Formula	Symmetry	Theory	Result
chalcopyrite SnBeAs2	-	PET-OMAD-S (machine-learned potential)	cell volume 350.7 Å³; number of atoms in the cell 16
C3H9Cl2N5	P-1	r²SCAN+rVV10	unit-cell volume (Z = 2) 392.5 Å³
GaSeCl	Pnnm	HSE06+D3	volume of the unit cell 294.7 Å³; number of formula units Z 4
lithium zinc nickel fluoride (LiZnNiF6)	Cmmm	r²SCAN+U	conventional cell volume (Z = 4) 383.4 Å³
U3Si2B2	I4/mmm	GGA-PBEsol	conventional cell volume (Z = 2) 220.8 Å³
strontium cadmium bromide (Sr2CdBr6)	P-3	r²SCAN+rVV10	unit cell volume (Z = 1) 257.7 Å³
Pb5SnSeTe5	Cm	GGA-PBEsol	unit-cell volume 771.4 Å³; number of atoms in the cell 24
Ni5Cu intermetallic	P-6m2	r²SCAN	conventional cell volume 64.15 Å³; number of formula units Z 1
SrTh2PN5	I4/mcm	r²SCAN	volume of the unit cell (Z = 4) 510.1 Å³; volume per atom 14.17 Å³
BaSeO3 (barium selenite)	P21/m	vdW-DF2	unit-cell volume (10 atoms) 191.4 Å³
Cd2ZnC10N4O8H14Cl4	P-1	BEEF-vdW	unit-cell volume (43 atoms) 568.7 Å³
scandium beryllium aluminum germanide (Sc3BeAl3Ge2)	P-62m	r²SCAN	unit cell volume 151.7 Å³; number of atoms in the cell 9
aluminum niobium molybdenum oxide (AlNbMoO7)	P21212	r²SCAN+rVV10	unit-cell volume 455.2 Å³; number of formula units Z 4
NbCsB2O6	Pmn21	BLYP	cell volume V 317.0 Å³; number of formula units Z 2; volume per atom 15.85 Å³
LuAuO	P4/nmm	GGA-PBEsol	volume of the conventional unit cell 98.82 Å³; number of formula units Z 2
B1 lanthanum monosulfide	-	r²SCAN-L	volume of the unit cell (Z = 4) 202.1 Å³
wurtzite indium(III) phosphide	P63mc	GGA-PBEsol	volume of the unit cell (4 atoms) 101.7 Å³
Dion–Jacobson layered perovskite Ta3Ba2CsO10	-	HSE	cell volume 250.4 Å³; number of atoms in the cell 16
Ce2Mn9Al8 intermetallic	R-3m	r²SCAN	cell volume (hexagonal axes) 946.2 Å³; number of formula units Z 3
TaCu2Pd intermetallic	Pmmn	r²SCAN	unit-cell volume (Z = 2) 111.2 Å³
gamma-molybdenum monocarbide	-	r²SCAN+rVV10	volume of the unit cell (Z = 1) 20.58 Å³
Cd3Se2Te	P31m	r²SCAN	unit cell volume 371.4 Å³; number of atoms in the cell 12
lead tin telluride (PbSnTe2)	P4/mmm	GGA-PBEsol	cell volume 128.8 Å³; number of formula units Z 1
barium lead zirconium oxide (BaPbZr2O6)	Pmm2	GGA-PBEsol	cell volume (Z = 1) 145.1 Å³
Sr2Ir2InSi	P4mm	r²SCAN	cell volume 146.2 Å³; number of formula units Z 1; volume per atom 24.36 Å³
Bi2Te2Se	C2/m	PET-OMAD-S+D3(BJ) (machine-learned potential)	unit cell volume (10 atoms) 298.2 Å³
Sn3SiGe2	Imm2	GGA-PBE	unit cell volume (12 atoms) 353.0 Å³
NiPdGeSi	Pmc21	GGA-PBE	unit cell volume 116.6 Å³; number of formula units Z 2
CaCu2SiTe4	I-42m	r²SCAN	unit cell volume 472.9 Å³; number of atoms in the cell 16; volume per atom 29.56 Å³
Cd3Ag8CaSi4Te8Se8	C2	r²SCAN+rVV10	unit cell volume (Z = 2) 1806 Å³
Sr2ZnSn2OS6	P-421m	r²SCAN	unit-cell volume 600.5 Å³; number of formula units Z 2
copper nickel oxide (Cu2Ni5O8)	I4/m	r²SCAN+U	unit cell volume 290.1 Å³; number of formula units Z 2; volume per atom 9.670 Å³